Simulation summary

PuGa in Immm by DFT-r2SCAN => ΔE_hull 0.0 meV per atom, atomization energy per atom 3.55 eV atom⁻¹, density of states at the Fermi level 1.24 per eV per atom, bare electronic specific heat coefficient γ 5.86 mJ/(mol K²), density ρ 11.71 g cm⁻³, E_form (SOC) -0.491 eV atom⁻¹
CuGaMg3RhY3 in #174 by DFT-r2SCAN => ΔE_hull 17 meV per atom, atomization energy per atom 3.78 eV atom⁻¹, density of states at the Fermi level 0.73 per eV per atom, bare electronic specific heat coefficient γ 15.48 mJ/(mol K²), density ρ 4.93 g cm⁻³
Ga3Pt4SnSr2 in #115 by DFT-r2SCAN => ΔE_hull 11 meV per atom, atomization energy per atom 4.72 eV atom⁻¹, density of states at the Fermi level 0.45 per eV per atom, bare electronic specific heat coefficient γ 10.7 mJ/(mol K²), density ρ 10.35 g cm⁻³, E_form (SOC) -0.878 eV atom⁻¹
WV2Si6 in C222 by DFT-r2SCAN => frequency of the lowest Γ-point optical mode (negative values denote imaginary frequencies) 162.5 cm^-1, coefficient of linear expansion at 300 K averaged over the three principal axes 7.135 ppm/°C, thermodynamic Grüneisen parameter γ_th at 300 K 1.591, isobaric heat capacity at 300 K 192.06 J/(mol K), S(298.15 K) 175.68 J/(mol K)
Ca3Cu4Zn4 in #71 by DFT-r2SCAN => ΔE_hull 49 meV per atom, atomization energy per atom 2.70 eV atom⁻¹, density of states at the Fermi level 0.45 per eV per atom, bare electronic specific heat coefficient γ 11.7 mJ/(mol K²), density ρ 5.03 g cm⁻³
Pd9Si2 in #62 by DFT-r2SCAN => S_vib(50 K) 43 J/(mol K), S_vib(100 K) 136 J/(mol K), S_vib(200 K) 285 J/(mol K), S_vib(298 K) 385 J/(mol K), S_vib(600 K) 570 J/(mol K), S_vib(1000 K) 708 J/(mol K)
BO4V in #141 by DFT-r2SCAN => S(298.15 K) 60.18 J/(mol K)
CrMnP2 in Pmn21 by DFT-r2SCAN => ΔE_hull 13 meV per atom, atomization energy per atom 3.92 eV atom⁻¹, density of states at the Fermi level 0.25 per eV per atom, bare electronic specific heat coefficient γ 2.36 mJ/(mol K²), density ρ 5.03 g cm⁻³
As2KPa in #166 by r2SCAN+rVV10 => S_vib(50 K) 20.0 J/(mol K), S_vib(100 K) 60.0 J/(mol K), S_vib(200 K) 118.8 J/(mol K), S_vib(298 K) 156.4 J/(mol K), S_vib(600 K) 224.8 J/(mol K), S_vib(1000 K) 275.6 J/(mol K)
Zr2NbC2 in C2/m by DFT-r2SCAN => ΔE_hull 81 meV per atom, atomization energy per atom 7.36 eV atom⁻¹, density of states at the Fermi level 0.47 per eV per atom, bare electronic specific heat coefficient γ 5.55 mJ/(mol K²), density ρ 6.69 g cm⁻³
CoFe6Mn3Ni5 in #8 by PBEsol+DMFT => Sommerfeld coefficient 147.77 mJ/(mol K²)
AuRhTi2 in #123 by DFT-r2SCAN => ΔE_hull 68 meV per atom, atomization energy per atom 5.14 eV atom⁻¹, density of states at the Fermi level 0.69 per eV per atom, bare electronic specific heat coefficient γ 6.48 mJ/(mol K²), density ρ 10.53 g cm⁻³, E_form (SOC) -0.604 eV atom⁻¹